Calculated properties

crystal & symmetry & method & remark & result \\
\hline
Cs2TlI3 & Immm & GGA-PBEsol & - & cell volume per atom 50 Å³ per atom \\
amorphous Sn38Zn34Ga28 oxide & - & r²SCAN & a learned potential made the glass & dielectric constant κ (static) 13.812 \\
rhombohedral NaLuS2(10-14) on top of cubic NaCl(100) & - & r2SCAN+rVV10 with HSE06 band edges & - & VBO (NaLuS2 relative to NaCl) 2.71 eV; CBO (NaLuS2 relative to NaCl) -0.729 eV \\
MgCd2Zn3Te6 & Pmm2 & GGA-PBEsol & - & polycrystalline transverse sound velocity 1.786 km/s; Debye temperature derived from elastic moduli 190.1 K \\